First-principles data

r²SCAN predicts that Ba2CaSbO6 (R-3) has a Curie temperature (Tc) of 116 K, a mean-field critical temperature of 162 K, a TCW of 162 K and a spin-wave bandwidth of 696 meV.
r2SCAN+U predicts that Li₈CoO₅F (P1) has a Curie temperature (Tc) of 17 K, a mean-field critical temperature of 25 K, a TCW of -5.9 K and a spin-wave bandwidth of 4.6 meV.
r²SCAN gives CaAg₃Ni₄O₁₂ (Im-3) a Curie temperature (Tc) of 470 K, a mean-field critical temperature of 648 K, a TCW of 648 K and a spin-wave bandwidth of 954 meV.
r2SCAN+U predicts that NaLiMoF₆ (C2/c) has a Curie temperature (Tc) of 0.53 K, a mean-field critical temperature of 0.72 K, a TCW of 0.72 K, a spin-wave bandwidth of 0.30 meV, a spin wave stiffness D of 0.77 meV Å² and an exchange constant A of 0.01 pJ/m.
r2SCAN+U gives VPO₄·H₂O (C2/c) a Curie temperature (Tc) of 8.1 K, a mean-field critical temperature of 11 K, a TCW of 11 K, a spin-wave bandwidth of 5.8 meV, a spin wave stiffness D of 10 meV Å² and an exchange constant A of 0.10 pJ/m.
r²SCAN predicts that Ta2FeRh (P4/mmm) has a Curie temperature (Tc) of 318 K, a mean-field critical temperature of 382 K, a TCW of 226 K and a spin-wave bandwidth of 152 meV.
r²SCAN predicts that Cs₂AcU₃O₁₂ (R-3m) has a Curie temperature (Tc) of 24 K, a mean-field critical temperature of 40 K, a TCW of 40 K and a spin-wave bandwidth of 327 meV.
r²SCAN gives Sc₁₂RuAl₃ (P4/mmm) a Curie temperature (Tc) of 245 K, a mean-field critical temperature of 325 K, a TCW of 211 K and a spin-wave bandwidth of 182 meV.
r²SCAN predicts that YRh₂Sn (Fm-3m) has a Curie temperature (Tc) of 189 K, a mean-field critical temperature of 241 K, a TCW of 241 K and a spin-wave bandwidth of 593 meV.
r2SCAN+U gives NiPtF₆ (R-3) a Curie temperature (Tc) of 11 K, a mean-field critical temperature of 12 K, a TCW of 12 K, a spin-wave bandwidth of 5.2 meV, a spin wave stiffness D of 21 meV Å² and an exchange constant A of 0.18 pJ/m. In the lab, NiPtF6 (R-3) shows a Curie temperature of 8 K and a Curie-Weiss temperature of 4 K (LiSbF6 type).
r²SCAN predicts that TiVS₄ (C2/m) has a Curie temperature (Tc) of 330 K, a mean-field critical temperature of 488 K, a TCW of 488 K and a spin-wave bandwidth of 372 meV.
r2SCAN+U gives Mn(PO₄)(OH) (P-1) a Curie temperature (Tc) of 28 K, a mean-field critical temperature of 38 K, a TCW of 38 K, a spin-wave bandwidth of 14 meV, a spin wave stiffness D of 26 meV Å² and an exchange constant A of 0.38 pJ/m.